Computed values

Formula, Symmetry, System, Theory, Remark, Result
GeSn3S7Te, P3m1, -, HSE, -, calculated VBM–CBM gap 0.0 eV
InGaZnO4, P2/m, "Sn on Ga's site next to a vacancy of In, an ordered alloy", HSE, Sn_Ga–v_In(-1) can rearrange into a lower defect; Sn_Ga–v_In can rearrange into a lower defect, spin magnetic moment in the -1 charge state 1 Bohr magnetons